First-principles data

amorphous B0.66Ba0.24Y0.1O0.65N0.49; r²SCAN with HSE06's shift (remark: a learned potential made the glass); computed Tauc gap 4.307 eV; refractive index at 633 nm 1.835
amorphous Al74Y16B10 oxynitride with 49% N; r²SCAN with HSE06's shift (remark: a learned potential made the glass); computed Tauc gap 4.285 eV; refractive index at 633 nm 1.947